Simulation summary

Calculations on full-Heusler YPd2Sb with r2SCAN yield a unit cell volume (16 atoms) of 310.7 Å³. With vdW-DF3-opt1, we obtain for Sc5InN6 (space group Pmmm) a volume of the unit cell of 137.4 Å³ and a number of atoms in the cell of 12.